Formula, Theory, Imaginary part of the interband dielectric function at 3 eV, Imaginary part of the interband dielectric function at 5 eV
C15 PrNi₂, DFT (r2SCAN), 18, 7.1